| compound | symmetry | method | cell volume [Å³] | number of formula units Z |
|---|---|---|---|---|
| Sr4ScNbO8 | C2/m | PBE | 419.4 | 2 |